DFT results

formula  space group  theory  remark  formation energy from the elements [eV atom⁻¹]  measured
triclinic Ag<sub>3</sub>Ru(NH<sub>3</sub>)<sub>6</sub>(CN)<sub>6</sub>·2H<sub>2</sub>O  P-1  r2SCAN+rVV10  -  -0.20  -
cubic VRh  Pm-3m  OFR2  -  -0.21  -
CuAg3Ge2S6  P1  BEEF-vdW  doubtful: it includes the strain energy of another functional's geometry  -0.28  -
orthorhombic Zr<sub>2</sub>CdIn<sub>3</sub>  Cmmm  r2SCAN  -  -0.39  -
tetragonal vanadium oxyphosphate  P4/n  r2SCAN+U  -  -2.40  VO(PO4) (phase not stated): formation enthalpy = -1658.5 kJ/mol (298 K)
rhombohedral Hg<sub>4</sub>S<sub>2</sub>SeTe  R3m  LDA  -  -0.20  -
tetragonal MgPd<sub>12</sub>Ga<sub>3</sub>  P4/mmm  r2SCAN  -  -0.45  -
Y8BiSb3Te4  R-3m  r2SCAN+rVV10  -  -1.49  -
α-Si3N4  P31c  LDA  doubtful: it includes the strain energy of another functional's geometry  -1.49  formation enthalpy = -828.9 kJ/mol (α)
orthorhombic Mg<sub>2</sub>Al  Pnma  PBEsol  -  0.04  -
rhombohedral Ba<sub>3</sub>Pt<sub>7</sub>In<sub>2</sub>  R-3m  r2SCAN  -  -0.78  -
NbPd6Ag  P4/mmm  r2SCAN  -  -0.30  -